formula & symmetry & method & remark & result \\
\hline
C$_{2}$CrTi & P4/mmm, No. 123 & LDA & not the ground state; doubtful & unit cell volume 35.09 Å³; number of formula units Z 1 \\
OOsSn & Pmn2$_{1}$, No. 31 & MACE-MPA-0+D3(BJ) (machine-learned potential) & doubtful: it relaxed to a cell whose proportions differ from the given one's by over 8% & volume of the unit cell (6 atoms) 89.46 Å³ \\